DFT results

Q: What does r2SCAN meta-GGA give for CoAl2Si2 in C2/m?
A: The volume of the conventional unit cell is 278.8 Å³ and the number of formula units Z is 4.

Q: What does PBE+D3(BJ) give for Al2NP in Amm2?
A: The unit-cell volume (Z = 2) is 113.7 Å³ and the volume per atom is 14.22 Å³.